CdRhNiTl in F-43m by rMS-RPBEl -> unit-cell volume (Z = 4) 260.6 Å³, volume per atom 16.29 Å³
orthorhombic NbN in Cmcm by rSCAN -> volume of the unit cell 88.25 Å³, number of formula units Z 4
SrAgSn3 in I4mm by r²SCAN -> unit cell volume 281.2 Å³, number of atoms in the cell 10
Ta6FeBi2 in P-62m by HSE -> unit cell volume 166.9 Å³, number of atoms in the cell 9, volume per atom 18.54 Å³
cubic Sr2TiSnO6 in Fm-3m by GGA-PBEsol -> volume of the conventional unit cell (40 atoms) 504.5 Å³
La2SiO5 in P21/c by HSE -> unit cell volume (Z = 4) 470.4 Å³
half-Heusler ZrCoAs by r²SCAN -> volume of the unit cell (12 atoms) 195.5 Å³
hexagonal Nb6FeBi2 in P-62m by HSE -> unit cell volume (9 atoms) 167.3 Å³
Li5AlO4 in Pbca by r²SCAN -> unit cell volume 729.6 Å³, number of atoms in the cell 80
orthorhombic HfSnSe4 in Cmmm by PET-OMat-S (machine-learned potential) -> cell volume V (12 atoms) 330.3 Å³, volume per atom 27.53 Å³
BaAu2ZnIn in F222 by r²SCAN -> unit cell volume (Z = 4) 493.6 Å³
cubic YRhCuZn in F-43m by SevenNet-0 (machine-learned potential) -> unit cell volume 270.8 Å³, number of atoms in the cell 16
tetragonal In2BiS in P4/mmm by PET-OMat-S (machine-learned potential) -> unit cell volume (4 atoms) 110.8 Å³
monoclinic Cu3CdCl8 in C2/m by r2SCAN+U+rVV10 -> volume of the conventional unit cell (24 atoms) 526.1 Å³
α-TeO2 in P41212 by r²SCAN -> volume of the unit cell (Z = 4) 180.8 Å³
cubic NbRu2In in Fm-3m by LDA -> cell volume 247.5 Å³, number of atoms in the cell 16
orthorhombic Ga4NAs3 in Pmm2 by PET-MAD-S 1.6 (machine-learned potential) -> conventional cell volume 155.5 Å³, number of formula units Z 1
orthorhombic La3Bi2Se in Immm by SG4 -> volume of the conventional unit cell (Z = 2) 389.0 Å³, volume per atom 32.41 Å³
zinc-blende HfC in F-43m by MACE-MPA-0+D3(BJ) (machine-learned potential) -> cell volume V (Z = 4) 125.4 Å³, volume per atom 15.67 Å³
tetragonal Si2P2O in I4/mmm by MACE-MPA-0 (machine-learned potential) -> conventional cell volume 189.2 Å³, number of formula units Z 2
Pr2CrIr5C2 in P4/mbm by GGA-PBE -> cell volume 306.2 Å³, number of atoms in the cell 20
monoclinic MgNi2B2 in C2/c by r²SCAN -> unit cell volume 216.0 Å³, number of formula units Z 4
rhombohedral MgTiN2 in R-3m by r²SCAN -> unit cell volume (hexagonal axes) 117.2 Å³, number of formula units Z 3, volume per atom 9.769 Å³
orthorhombic CaHfO in Cmcm by r²SCAN -> volume of the unit cell (96 atoms) 1626 Å³, volume per atom 16.94 Å³
tetragonal Fe3Co2Cu7 in P-4m2 by GGA-PBEsol -> unit-cell volume (12 atoms) 134.9 Å³, volume per atom 11.24 Å³
β-brass (CuZn) in Pm-3m by r²SCAN -> unit-cell volume (Z = 1) 25.08 Å³, volume per atom 12.54 Å³
tetragonal Sc2CuAu in P4/mmm by GGA-PBEsol -> unit cell volume 71.18 Å³, number of atoms in the cell 4
Cd2Pt2SiGe in Pmc21 by GGA-PBEsol -> unit cell volume 204.2 Å³, number of formula units Z 2, volume per atom 17.02 Å³
Zn3O(SO4)2 in P21/m by r²SCAN -> volume of the unit cell (Z = 2) 345.2 Å³
tetragonal Ta2O3Br3 in P4/mmm by HSE -> volume of the conventional unit cell (Z = 4) 961.6 Å³
tetragonal IrCuZnGa in I-4m2 by PET-MAD-S 1.6 (machine-learned potential) -> cell volume (8 atoms) 106.1 Å³
orthorhombic CoAl2SO8 in Cmmm by HSE -> volume of the unit cell 200.2 Å³, number of formula units Z 2